Simulation summary

CaHf<sub>4</sub>O<sub>9</sub> (space group P-1) / DFT-r2SCAN / net moment 0.00 μB per formula unit
ScAlSi (space group Cmcm) / DFT-r2SCAN / net moment 0.00 μB per formula unit
Be10Si3O16 (space group P-4) / DFT-r2SCAN / net moment 0.00 μB per formula unit
AgTiNbO<sub>5</sub> (space group P-1) / r2SCAN+rVV10 / net moment 0.00 μB per formula unit
ThZrCl<sub>8</sub> (space group C2) / r2SCAN+rVV10 / net moment 0.00 μB per formula unit
TiFeB2 (space group Amm2) / DFT-HSE06 (remark: another spin order may be lower) / net moment 2.24 μB per formula unit
SrMnBr4 (space group P2/m) / r2SCAN+U+rVV10 / net moment 0.00 μB per formula unit
GaGe<sub>2</sub>P (space group R3m) / DFT-HSE06 / net moment 0.00 μB per formula unit
CsTiI<sub>3</sub> (space group P6<sub>3</sub>/mmc) / HSE12 (remark: other calculations of this phase find no net moment) / net moment 2.0 μB per formula unit
Nd<sub>2</sub>Pd<sub>3</sub>Sb<sub>4</sub> (space group Cmce) / r2SCAN+rVV10 (remark: 4f moments left out) / net moment 0.00 μB per formula unit
Mg<sub>4</sub>ZnSe<sub>5</sub> (space group R3m) / r2SCANh / net moment 0.00 μB per formula unit
Au2GaAlS4 (space group I-4) / DFT-HSE06 / net moment 0.00 μB per formula unit
HfSi<sub>2</sub>N<sub>4</sub> (space group Cc) / DFT-r2SCAN / net moment 0.00 μB per formula unit
LiZn<sub>2</sub>AlTe<sub>4</sub> (space group I-4) / r2SCAN+rVV10 / net moment 0.00 μB per formula unit
Ca<sub>2</sub>LaMgN (space group P4/mmm) / r2SCAN+rVV10 / net moment 0.00 μB per formula unit
NbFeB (space group Fmmm) / DFT-PBE / net moment 0.00 μB per formula unit